crystal & space group & system & method & result \\
\hline
monoclinic VMgCsO₄ & #11 & - & HSE06 & calculated band gap 5.22 eV \\
cubic Pd₃V & #221 & (111) face, 11.1 Å slab & HSE06 & calculated band gap 0.00 eV \\
monoclinic CdSbP & #5 & - & HSE06+SOC & undoped Seebeck coefficient with scattering by density of states (600 K) -281 μV/K; undoped Seebeck coefficient with scattering by density of states (900 K) -246 μV/K \\
RaCN2 & I4/mcm & (101) surface & r²SCAN & surface energy 0.60 J/m² \\
triclinic SnAgF₆ & #2 & - & HSE06 & sizes of the largest moments within atomic spheres (Ag) 0.67 μB \\
monoclinic Ga₂Zn₃MgAu₂Ca₂ & #5 & - & r²SCAN & density of states within about 0.4 eV of the Fermi level 0.401 states/eV per atom \\
monoclinic AuSiAs & #5 & conduction-band electrons & HSE06+SOC & Seebeck coefficient at 900 K (doping 1e+18 per cm³) -254 μV/K; Seebeck coefficient at 900 K (doping 1e+19 per cm³) -465 μV/K; Seebeck coefficient at 900 K (doping 1e+20 per cm³) -284 μV/K; Seebeck coefficient at 900 K (doping 1e+21 per cm³) -117 μV/K \\
orthorhombic Zn₉Cu₄Mg₁₁ & #65 & - & r²SCAN & permittivity at 633 nm (ε1) -30; permittivity at 633 nm (ε2) 20 \\